Computed values

Crystal; Space group; Functional; Volume [Å³ per atom]
Cs2SrPbF6; I4/m; r2SCAN+rVV10; 21.4